[r2SCAN+rVV10] AlCuP2S6 [R3], calculated at 600 K: median group velocity of heat-carrying phonons along the direction of highest thermal conductivity = 3.2 km/s, median heat-carrier lifetime in the most thermally conductive direction = 8.3 ps